Within DFT-r2SCAN, SnSrLi2Se4 in I-42m is found to have a cell volume of 410.7 Å³ and a number of formula units Z of 2. Within PET-MAD-S 1.6 (machine-learned potential), AlNbZr in P4/nmm is found to have a volume of the conventional unit cell (Z = 2) of 118.9 Å³. K2CdO2 in Pbcn was studied in DFT-r2SCAN, where its unit cell volume equals 381.4 Å³, its number of formula units Z equals 4 and its volume per atom equals 19.07 Å³. AgMg7 in I4/mmm was studied in DFT-r2SCAN, where its unit cell volume equals 340.5 Å³, its number of formula units Z equals 2 and its volume per atom equals 21.28 Å³.